r2SCAN+rVV10 gives ZrTe2(0001) [P-3m1]/CaMg2As2(0001) [P-3m1] (remark: this method failed a lab check: work of separation) a work of separation of 0.48 J/m².
r2SCAN+rVV10 predicts that FeRh(110) [Pm-3m]/CrO2(100) [P4_2/mnm] has a work of separation of 2.56 J/m², a shortest distance across of 1.82 Å and a contact potential of -1.64 eV.
r2SCAN+rVV10 gives AgAlTe2(110) [I-42d]/ZrO2(110) [Pca2_1] a work of separation of 1.00 J/m², a shortest distance across of 1.75 Å and an interface dipole of 1.86 eV.
r2SCAN+rVV10 gives TiAlN2(001) [P4/mmm] [rock salt (100)]/Ir(100) [Fm-3m] a work of separation of 4.24 J/m², a shortest distance across of 2.08 Å and a contact potential of -3.95 eV.
r2SCAN+rVV10 gives NaHoS2(10-14) [R-3m]/La2TiO5(010) [Pnma] a work of separation of 0.800 J/m², a shortest distance across of 2.21 Å and an interface dipole of 1.69 eV.
r2SCAN+rVV10 gives WSe2(0001) [P6_3/mmc]/CdCN2(01-12) [R-3m] a work of separation of 0.37 J/m², a shortest distance across of 3.11 Å and an interface dipole of -0.09 eV.
r2SCAN+rVV10 gives Y2SiO5(001) covered by Sb(0001) (remark: this method failed a lab check: a work of adhesion's change between two substrates) a work of separation of 0.420 J/m², a work of adhesion (at most twice the metal's surface energy) of 0.418 J/m² and a contact angle of 67.0 degrees.
r2SCAN+rVV10 gives Fm-3m SrO(100) on Pnma SrCaGe(001) a work of separation of 0.584 J/m², a shortest distance across of 2.35 Å and an interface dipole of -1.51 eV.
r2SCAN+rVV10 predicts that Ba2NF(01-12) [R-3m]/CuGaSe2(101) [I-42d] has a work of separation of 0.577 J/m² and a shortest distance across of 3.21 Å.
r2SCAN+rVV10 gives ZrRu(110) [Pm-3m]/AlGaN2(100) [Pmc2_1] [wurtzite (11-20)], fit 4 (remark: this method failed a lab check: work of separation) a work of separation of 2.85 J/m².
r2SCAN+rVV10 gives La(0001) [P6_3/mmc]/HfO2(101) [P4_2/nmc] (remark: this method failed a lab check: work of separation) a work of separation of 1.55 J/m².
r2SCAN+rVV10 predicts that P41212 TeO2(110) on R-3m Bi2Te3(0001) has a work of separation of 0.180 J/m², a shortest distance across of 3.36 Å and an interface dipole of 0.121 eV.